First-principles data

PdCaAs₂ (space group Cmcm, #63); r²SCAN; second-order elastic constant C11 89.9 GPa; second-order elastic constant C12 69.6 GPa; second-order elastic constant C13 47.1 GPa; second-order elastic constant C22 131 GPa; second-order elastic constant C23 75.6 GPa; second-order elastic constant C33 139 GPa
Hf2TiNi3PdAs4 (space group Pm); r²SCAN; second-order elastic constant C44 75.5 GPa; second-order elastic constant C55 55.6 GPa; second-order elastic constant C66 72.1 GPa; second-order elastic constant C15 4.1 GPa; second-order elastic constant C25 2.0 GPa; second-order elastic constant C35 6.2 GPa
In₂MnF₆ (space group P1̄, #2); r2SCAN+U; second-order elastic constant C11 58.5 GPa; second-order elastic constant C12 48.5 GPa; second-order elastic constant C13 43.9 GPa; second-order elastic constant C22 116 GPa; second-order elastic constant C23 52.7 GPa; second-order elastic constant C33 129 GPa
Ca₃TeO₆ (space group P2₁/c, #14); r²SCAN; second-order elastic constant C46 -6.0 GPa
FeTiB₃ (space group Cmcm, #63); r²SCAN; second-order elastic constant C11 426 GPa; second-order elastic constant C12 92.2 GPa; second-order elastic constant C13 112 GPa; second-order elastic constant C22 556 GPa; second-order elastic constant C23 81.0 GPa; second-order elastic constant C33 608 GPa
Y2Zn5Si (space group Cmcm); r²SCAN; second-order elastic constant C44 40.4 GPa; second-order elastic constant C55 66.2 GPa; second-order elastic constant C66 59.0 GPa
La6CrO12 (space group R-3); r²SCAN; second-order elastic constant C15 -0.7 GPa
CoNbB₃ (space group Cmcm, #63); r²SCAN; second-order elastic constant C44 195 GPa; second-order elastic constant C55 218 GPa; second-order elastic constant C66 206 GPa
SnBaF₄ (space group Amm2, #38); r²SCAN; second-order elastic constant C11 77.4 GPa; second-order elastic constant C12 42.1 GPa; second-order elastic constant C13 25.8 GPa; second-order elastic constant C22 68.3 GPa; second-order elastic constant C23 38.0 GPa; second-order elastic constant C33 48.3 GPa
AlCu₃Ca₂ (space group P6₃/mmc, #194); r²SCAN; second-order elastic constant C11 113 GPa; second-order elastic constant C12 38.0 GPa; second-order elastic constant C13 41.8 GPa; second-order elastic constant C33 126 GPa; second-order elastic constant C44 31.0 GPa
Ga₂Cr₅Ti (space group P4̄m2, #115); r²SCAN; second-order elastic constant C11 208 GPa; second-order elastic constant C12 37.4 GPa; second-order elastic constant C13 49.7 GPa; second-order elastic constant C33 176 GPa; second-order elastic constant C44 74.3 GPa; second-order elastic constant C66 75.3 GPa
KTlC₄N₄ (space group I4₁/a, #88); r²SCAN; second-order elastic constant C11 17.8 GPa; second-order elastic constant C12 7.4 GPa; second-order elastic constant C13 6.9 GPa; second-order elastic constant C33 15.6 GPa; second-order elastic constant C44 4.6 GPa; second-order elastic constant C66 2.3 GPa
ordered VW₀.₅Mo₁.₅ (space group Cmmm, #65); r²SCAN; second-order elastic constant C11 383 GPa; second-order elastic constant C12 159 GPa; second-order elastic constant C13 223 GPa; second-order elastic constant C22 458 GPa; second-order elastic constant C23 157 GPa; second-order elastic constant C33 393 GPa
ordered InAs₀.₈₇₅P₀.₁₂₅ (space group F4̄3m, #216); r2SCAN+rVV10; second-order elastic constant C11 86.3 GPa; second-order elastic constant C12 48.9 GPa; second-order elastic constant C44 39.3 GPa
CdAg₂SiTe₂Se₂ (space group Fmm2, #42); r2SCAN+rVV10; second-order elastic constant C11 70.3 GPa; second-order elastic constant C12 34.5 GPa; second-order elastic constant C13 44.2 GPa; second-order elastic constant C22 80.9 GPa; second-order elastic constant C23 46.0 GPa; second-order elastic constant C33 62.7 GPa
InTlP₂Se₆ (space group P1̄, #2); r2SCAN+rVV10; second-order elastic constant C44 13.4 GPa; second-order elastic constant C55 11.5 GPa; second-order elastic constant C66 9.9 GPa; second-order elastic constant C14 -0.8 GPa; second-order elastic constant C15 0.2 GPa; second-order elastic constant C16 -0.2 GPa
Al₃Pd₂Mg₂ (space group C2/m, #12); r²SCAN; second-order elastic constant C44 79.5 GPa; second-order elastic constant C55 50.6 GPa; second-order elastic constant C66 42.9 GPa; second-order elastic constant C15 -3.9 GPa; second-order elastic constant C25 -0.7 GPa; second-order elastic constant C35 37.0 GPa
FeMg₃Ca₄Si₈O₂₄ (space group P1, #1); r2SCAN+U; second-order elastic constant C45 1.4 GPa; second-order elastic constant C46 -0.6 GPa; second-order elastic constant C56 4.7 GPa
Pt₂RuCoLa₈ (space group P2/m, #10); r²SCAN; second-order elastic constant C11 21.1 GPa; second-order elastic constant C12 28.7 GPa; second-order elastic constant C13 21.6 GPa; second-order elastic constant C22 66.7 GPa; second-order elastic constant C23 35.1 GPa; second-order elastic constant C33 71.0 GPa
ordered Hg₀.₅Zn₀.₅Te (space group Pmc2₁, #26); r2SCAN+rVV10; second-order elastic constant C11 70.6 GPa; second-order elastic constant C12 37.4 GPa; second-order elastic constant C13 28.5 GPa; second-order elastic constant C22 72.5 GPa; second-order elastic constant C23 29.9 GPa; second-order elastic constant C33 89.6 GPa
ordered Ba₀.₂₅Ca₀.₇₅F₂ (space group Pm3̄m, #221); r²SCAN; second-order elastic constant C11 143 GPa; second-order elastic constant C12 48.0 GPa; second-order elastic constant C44 28.4 GPa
In₃AuSr₃Ge₂ (space group P6̄2m, #189); r²SCAN; second-order elastic constant C11 87.8 GPa; second-order elastic constant C12 30.5 GPa; second-order elastic constant C13 29.7 GPa; second-order elastic constant C33 102 GPa; second-order elastic constant C44 42.7 GPa
Rh₂Ca₂Sr₃ (space group C2/m, #12); r²SCAN; second-order elastic constant C46 -3.8 GPa
TaTiSe₄ (space group P2/m, #10); r2SCAN+rVV10; second-order elastic constant C11 141 GPa; second-order elastic constant C12 29.2 GPa; second-order elastic constant C13 11.1 GPa; second-order elastic constant C22 142 GPa; second-order elastic constant C23 11.9 GPa; second-order elastic constant C33 44.1 GPa